Simulation summary

1. orthorhombic Sc₂SrS₄ [Cmcm]: HSE calculated Eg^dir 2.26 eV, mass density 3.35 g/cm^3, decomposition energy (negative if stable) 31 meV/atom
2. monoclinic AlReSi [Cm]: r2SCAN+rVV10 heat of formation -0.49 eV/atom
3. monoclinic SnCrLiSe₄ [P2/m]: r2SCAN+rVV10 mass density 5.26 g/cm^3, decomposition energy (negative if stable) 15 meV/atom, E_coh per atom 3.63 eV/atom
4. monoclinic GaInN₂ [Cm], +1.6% [100] uniaxial strain, lateral dimensions fixed: GGA-PBE E(ε) − E(0) 2.509 meV/atom, uniaxial stress σ (positive in tension) 3.772 GPa
5. cubic NaCl [Fm-3m], at the lattice parameters of NaBr: GGA-PBEsol static k value 12.0 [measured: unstrained NaCl (phase not stated): static permittivity = 5.9 (at 60 Hz)]
6. orthorhombic GaCsH₂ [Cmcm]: r²SCAN heat of formation -0.31 eV/atom
7. cubic GaNdLi₂ [Fm-3m]: r²SCAN heat of formation -0.33 eV/atom
8. tetragonal Al₂GaNAs₂ [I-4m2]: GGA-PBEsol arithmetic mean of the Voigt and Reuss shear moduli 48.46 GPa, VRH Young's modulus 124.2 GPa, elastic stiffness coefficient c11 177.7 GPa, elastic stiffness coefficient c12 61.92 GPa, elastic stiffness coefficient c13 70.99 GPa, elastic stiffness coefficient c33 108.2 GPa
9. Ca4CoO5 [R3m]: r2SCAN+U+rVV10 average volume per atom 13.0 Å³/atom
10. rhombohedral AlBN₂ [R3m], ε_biax = -1.5% in the (0001) plane: GGA-PBEsol transverse elastic wave velocity in the polycrystal 6.651 km/s, Debye temperature from elastic constants 1104 K
11. cubic Pt [Fm-3m], ε_biax = +1.2% in the (001) plane: EAM (force field) E(ε) − E(0) 2.990 meV/atom, average in-plane stress (σxx + σyy)/2 (tensile > 0) 2.591 GPa
12. tetragonal IrEuSb [I4₁md]: r²SCAN heat of formation -0.73 eV/atom